Simulation summary

## Sr2Au3Ga in Pmm2
optB86b-vdW results
average DOS within approximately ±0.2 eV of the Fermi level: 0.594 states/eV per atom

## ZrNbC2 in #129
DFT (PBEsol) results
resistivity of a square wire of width 8 nm at 300 K: 31.2 μΩ·cm